Computed values

## Ru4ZnSi3 (space group P4/nbm), NSP calculation
DFT (r2SCAN) results
crystal density: 9.16 g/cm^3
cohesive energy Ec: 5.63 eV atom⁻¹
total DOS at the Fermi energy: 0.328 per eV per atom

## bilayer with Bi2Te3 on top of In2Se3-tet
r2SCAN+rVV10 with HSE06 band edges results
barrier height for electrons going from In2Se3-tet to Bi2Te3: -1.03 eV

## P42/mnm RuO2(110) on P42/mnm IrO2(110)
r2SCAN+rVV10 results
interface separation energy: 3.81 J/m2
d_min (film–substrate): 1.93 Å
Φ(RuO2) − Φ(IrO2): -0.56 eV

## Y4RhAl12 (space group Im-3m)
DFT (r2SCAN) results
elastic constant C11: 179 GPa
elastic constant C12: 45.8 GPa
elastic constant C44: 72.5 GPa

## Mn2P (space group I4/mcm), +2.4% shear, axes [001] and [110]
DFT (r2SCAN) results
remark: without LO-TO splitting
ω_max(Γ): 504 cm^-1

## Sc3SiN (space group Cmcm)
DFT (r2SCAN) results
elastic constant C11: 196 GPa
elastic constant C12: 65.9 GPa
elastic constant C13: 67.1 GPa
elastic constant C22: 181 GPa
elastic constant C23: 75.4 GPa
elastic constant C33: 247 GPa

## amorphous In0.47Zn0.27Zr0.16Ga0.1O1.45
r2SCAN+rVV10 results
remark: a learned potential made the glass; this method failed its lab check; its conductivities tend to be low
Allen–Feldman (AF) thermal conductivity at T = 300 K: 0.827 W/(m K)
Dth at 300 K: 0.323 mm²/s

## La2Ga2O2Se3S (space group Pmc21)
hybrid DFT (HSE06) results
VRH shear modulus G: 36.05 GPa
Hill-averaged Young's modulus: 93.02 GPa
highest zone-center phonon frequency of the computed cell: 686.8 cm^-1
LaGaOS2–LaGaOSe2 mixing energy (Pbcm endmembers as reference): 6.689 meV atom⁻¹
Poisson's ratio νH in the Hill approximation: 0.290
vL (polycrystal): 4.510 km/s

## BaRh6Sb4 (space group P-6m2), 121Sb Mössbauer effect
DFT (r2SCAN) results
average Mössbauer isomer shift (IS) referenced to InSb: 1.64 mm/s

## Fe5Rh6Zn (space group Immm)
DFT (r2SCAN) results
slope of ln(magnetic moment) vs. ln(volume): 0.27
bulk modulus: 212 GPa

## NiPt5Al2 (space group Pbam)
DFT (r2SCAN) results
EFG tensor eigenvalue Vzz for Ni: -2.60 ×10²¹ V/m²
Ni-site field-gradient asymmetry parameter: 0.64
absolute value of the nuclear quadrupole coupling constant of nickel: 10.2 MHz
highest NQR transition frequency for Ni: 5.44 MHz
EFG tensor eigenvalue Vzz for Al: 0.67 ×10²¹ V/m²
Al-site field-gradient asymmetry parameter: 0.52

## C2H12F4N2O2V (space group P21)
r2SCAN+U+rVV10 results
E_form: -1.14 eV atom⁻¹

## Ti2Pd2GaSb (space group Ama2)
DFT (PBEsol) results
hole eff. mass (directional harmonic avg.): 1.021 mₑ

## Y2InSi (space group P21/m)
DFT (r2SCAN) results
volume: 25.1 Å3/atom

## Sc5Te2 (space group Cmcm)
DFT (r2SCAN) results
shear elastic modulus: 32.7 GPa
tensile modulus: 85.0 GPa
Poisson's ratio: 0.30
crystal density: 4.94 g/cm^3
bulk modulus: 69.6 GPa
universal anisotropy index A^U: 1.6

## LiZnBO3 (space group P-1)
DFT (r2SCAN) results
Zn 3d orbital occupancy per atom: 9.9
DOS-weighted average of E − E_VBM over occupied Zn 3d states: -4.16 eV
B 2p orbital occupancy per atom: 1.0
DOS-weighted average of E − E_VBM over occupied B 2p states: -4.53 eV
O 2p orbital occupancy per atom: 5.2
DOS-weighted average of E − E_VBM over occupied O 2p states: -2.91 eV

## RbKTeF6 (space group P3)
DFT (r2SCAN) results
ab-plane effective electron mass: 5.7 mₑ
electron effective mass along [001]: 1.6 mₑ

## Zr5O4N4 (space group F-43m)
DFT (r2SCAN) results
crystal density: 5.01 g/cm^3
E_compound − E_competing phases: 172 meV atom⁻¹
cohesive energy Ec: 7.06 eV atom⁻¹

## LaIr2Ga2 (space group I4/mmm)
vdW-DF results
frequency of the lowest Γ-point optical mode (negative values denote imaginary frequencies): 84.11 cm^-1

## Ga2TiO5 (space group C2/c)
r2SCAN shifted to the HSE06 gap results
refractive index in the long-wavelength limit: 2.11
ion-clamped dielectric constant: 4.46
index of refraction n for 589 nm light: 2.17
long-wavelength birefringence: 0.118
birefringence at a wavelength of 589 nm: 0.131
Abbe number: 25

## YPtAu2 (space group I-4m2), neutral platinum self-interstitial (Pt(i)), 36-atom supercell
DFT (r2SCAN) results
electronic density of states near the Fermi level (within about 0.4 eV): 0.352 states/eV per atom

## amorphous Sb0.46Se0.54
r2SCAN+rVV10 results
remark: a learned potential made the glass
volumetric mass density: 5.34 g/cm^3

## Cu3SbS4 (space group P-43m)
r2SCAN+D4 results
electronic density of states near the Fermi level (within about 0.4 eV): 0.290 states/eV per atom

## Ag2Ni3As (space group R-3m)
DFT (r2SCAN) results
ρλ figure of merit for c-axis transport: 12.77 10⁻¹⁶ Ω m²